Calculated properties

crystal  symmetry  system  method  result
Sr₂CaPd₂Pt₇  R-3m  -  r²SCAN  E_above_hull 40 meV/atom; cohesive energy (E_coh) 5.24 eV/atom; N(EF) 0.56 per eV per atom; unrenormalised electronic heat capacity coefficient 15.8 mJ/(mol K²); mass density 13.09 g cm⁻³; formation energy with SOC -0.740 eV/atom
Dy₄Rh₇Ge₆  Im-3m  -  r²SCAN  E_above_hull 0.0 meV/atom; N(EF) 0.52 per eV per atom; unrenormalised electronic heat capacity coefficient 20.7 mJ/(mol K²); mass density 10.34 g cm⁻³
Mn₃Co  I4/mmm  -  PBEsol+DMFT  Sommerfeld coefficient γ 26.928 mJ/(mol K²)
Cu₅ZnGa₂  P4/mmm  -  r²SCAN  E_above_hull 32 meV/atom; cohesive energy (E_coh) 3.42 eV/atom; N(EF) 0.23 per eV per atom; unrenormalised electronic heat capacity coefficient 4.32 mJ/(mol K²); mass density 8.71 g cm⁻³
Nb₂W₅  R-3m  -2% isotropic strain within the (11-20) plane  PBEsol+DMFT  Sommerfeld coefficient γ 7.119 mJ/(mol K²)
Tl3Cu2Br4Cl2  I4/mmm  -  r2SCAN+rVV10  E_above_hull 46 meV/atom; cohesive energy (E_coh) 2.94 eV/atom; N(EF) 0.16 per eV per atom; unrenormalised electronic heat capacity coefficient 4.1 mJ/(mol K²); mass density 6.01 g cm⁻³; formation energy with SOC -0.717 eV/atom
Ti₅Mo₃  P4/mmm  -0.75% axial strain in the [001] direction  PBEsol+DMFT  Sommerfeld coefficient γ 35.672 mJ/(mol K²)
LaMg₂GaSn  I4mm  -  r²SCAN  E_above_hull 20 meV/atom; cohesive energy (E_coh) 3.23 eV/atom; N(EF) 0.61 per eV per atom; unrenormalised electronic heat capacity coefficient 7.20 mJ/(mol K²); mass density 5.05 g cm⁻³; formation energy with SOC -0.540 eV/atom